{"compound": "L12 Ni3Si", "system": "evaluated at temperature T = 300 K", "method": "r²SCAN", "median free path (heat carriers) [nm]": 18, "median speed (heat carriers) [km/s]": 3.2, "median lifetime (heat carriers) [ps]": 3.9}
{"compound": "AuAsTe", "space_group": "Pca21", "system": "sheet, 2 layers", "method": "r2SCAN+rVV10", "cleavage energy [J/m²]": 0.42}
{"compound": "(NH4)2Mg3(SO4)3(OH)2·2H2O", "space_group": "Cmc21", "system": "vacant oxygen site, 8b (0.12, 0.23, 0.65), μi set by the competing phases the host would decompose into", "method": "r2SCAN+rVV10 with HSE06 band edges", "remark": "further charges may be stable", "formation energy with Fermi level in mid gap [eV]": 1.46}
{"compound": "CsGaAl2Cl8", "space_group": "R-3", "method": "r2SCAN+rVV10", "energy above hull [meV/atom]": 22, "cohesive energy [eV/atom]": 3.64, "density [g/cm³]": 2.59}